First-principles data

Calculations on tetragonal GaI₅K₄ (space group I4, No. 79) with DFT-PBEsol yield a volume of the conventional unit cell of 823.8 Å³ and a number of formula units Z of 2.
With PET-OMat-S (machine-learned potential), we obtain for tetragonal PtV₈ (space group I4/mmm, No. 139) a volume of the unit cell of 244.9 Å³, a number of atoms in the cell of 18 and a volume per atom of 13.61 Å³.
With r²SCANh, we obtain for monoclinic NbO₂ (space group C2/m, No. 12) a conventional cell volume (60 atoms) of 895.2 Å³.
With DFT-PBE, we obtain for orthorhombic Cu₄Si₄Y₃ (space group Immm, No. 71) a unit cell volume (22 atoms) of 372.7 Å³ and a volume per atom of 16.94 Å³.
With DFT (r2SCAN), we obtain for AuSn2As (space group R-3m) a unit cell volume (hexagonal axes) of 280.7 Å³ and a number of formula units Z of 3.
With DFT (r2SCAN), we obtain for tetragonal LiNa₂SbSe₄ (space group I4̄, No. 82) (remark: doubtful: it relaxed to a cell whose proportions differ from the given one's by over 8%) a unit-cell volume (Z = 2) of 442.4 Å³.
Calculations on Ta4Re (space group R-3m) with r²SCAN+rVV10 yield a unit cell volume (hexagonal axes) of 255.4 Å³ and a number of formula units Z of 3.
With DFT-PBE, we obtain for ZrTi2TaSi8 (space group C222) a volume of the unit cell of 358.6 Å³ and a number of formula units Z of 2.
With DFT (r2SCAN), we obtain for tetragonal In₂Sc₃Zn (space group P4/mmm, No. 123) a unit-cell volume of 125.9 Å³ and a number of atoms in the cell of 6.
Calculations on orthorhombic Pd₄TiZr (space group Cmmm, No. 65) with DFT (r2SCAN) yield a unit cell volume of 195.1 Å³, a number of formula units Z of 2 and a volume per atom of 16.26 Å³.
Calculations on ZrPtGa (space group P63/mmc) with MS0 yield a volume of the conventional unit cell of 101.3 Å³ and a number of formula units Z of 2.
With DFT-PBE, we obtain for MoReC2Te2 (space group P2/m) a volume of the conventional unit cell of 108.0 Å³, a number of atoms in the cell of 6 and a volume per atom of 17.99 Å³.
With HSE06+D3, we obtain for hexagonal GeSb₄Te₇ a unit-cell volume of 352.6 Å³ and a number of atoms in the cell of 12.
With r²SCAN+rVV10, we obtain for cubic CuHg (space group Pm3̄m, No. 221) a unit cell volume (2 atoms) of 31.68 Å³ and a volume per atom of 15.84 Å³.
Calculations on rhombohedral Ba₂NiO₆Ru (space group R3̄m, No. 166) with r²SCAN+U yield a conventional cell volume (hexagonal axes) of 805.2 Å³ and a number of formula units Z of 6.
With hybrid DFT (HSE06), we obtain for orthorhombic O₆V₂Zn (space group Amm2, No. 38) a cell volume of 270.6 Å³, a number of atoms in the cell of 18 and a volume per atom of 15.04 Å³.
With DFT-PBEsol, we obtain for monoclinic Ta₇W (space group C2/m, No. 12) a unit cell volume (Z = 2) of 278.1 Å³.
Calculations on monoclinic O₅RbV₂ (space group Cc, No. 9) with r²SCAN+U yield a unit cell volume of 532.5 Å³, a number of atoms in the cell of 32 and a volume per atom of 16.64 Å³.
Calculations on trigonal AlCo₂Si₂ (space group P3̄m1, No. 164) with rMS-RPBEl yield a volume of the unit cell (Z = 1) of 60.89 Å³ and a volume per atom of 12.18 Å³.
Calculations on tetragonal RuSiY (space group P4/nmm, No. 129) with DFT (r2SCAN) yield a conventional cell volume of 115.0 Å³ and a number of atoms in the cell of 6.
With rigid-ion Morse (force field), we obtain for monoclinic Ge₃O₈Ti (space group C2/m, No. 12) a unit cell volume of 231.8 Å³ and a number of formula units Z of 2.
Calculations on monoclinic Mo₇W₅ (space group P2/m, No. 10) with EAM (force field) yield a volume of the unit cell (12 atoms) of 189.8 Å³ and a volume per atom of 15.82 Å³.
Calculations on monoclinic Co₂O₉RhSr₃ (space group C2, No. 5) with r²SCAN+U yield a volume of the unit cell of 358.5 Å³, a number of atoms in the cell of 30 and a volume per atom of 11.95 Å³.
With PET-OMAD-S (machine-learned potential), we obtain for half-Heusler FeTeTi a unit cell volume (12 atoms) of 198.0 Å³ and a volume per atom of 16.50 Å³.
With rVV10, we obtain for monoclinic C₂H₈N₄O₃ (space group P2₁/c, No. 14) a unit cell volume (68 atoms) of 577.8 Å³ and a volume per atom of 8.497 Å³.
With r²SCAN+D3(BJ), we obtain for trigonal S₈Sn₃Zr (space group P3̄m1, No. 164) a cell volume of 276.1 Å³, a number of atoms in the cell of 12 and a volume per atom of 23.01 Å³.
Calculations on orthorhombic Co₂Si₂TiV (space group Pmn2₁, No. 31) with DFT-PBE yield a unit cell volume (12 atoms) of 150.3 Å³ and a volume per atom of 12.52 Å³.
With WC, we obtain for monoclinic AgAl₄Au₄Sr₂Zn (space group C2/m, No. 12) a unit cell volume of 497.2 Å³, a number of formula units Z of 2 and a volume per atom of 20.72 Å³.
Calculations on trigonal Bi₂ClCsF₆ (space group P3̄m1, No. 164) with r²SCAN+rVV10 yield a unit cell volume of 177.0 Å³ and a number of formula units Z of 1.
With DFT (r2SCAN), we obtain for trigonal AlPt₃Zn₂ (space group P3̄m1, No. 164) a cell volume of 85.38 Å³, a number of atoms in the cell of 6 and a volume per atom of 14.23 Å³.
Calculations on monoclinic NbS₄Se (space group C2/c, No. 15) with r²SCAN+D3(BJ) yield a volume of the conventional unit cell of 548.1 Å³ and a number of formula units Z of 4.
With DFT (r2SCAN), we obtain for orthorhombic HfSi₄Ta₂Ti (space group Pmmm, No. 47) a volume of the conventional unit cell (8 atoms) of 126.0 Å³ and a volume per atom of 15.76 Å³.